First-principles data

Crystal & Symmetry & Method & Unit cell volume [Å³] & Number of formula units Z & Volume per atom [Å³] \\
\hline
monoclinic BaAu2BiAs & P21/m & r2SCAN+rVV10 & 255.6 & 2 & 25.56 \\
tetragonal GeO2 & - & PBE & 59.64 & 2 & 9.941 \\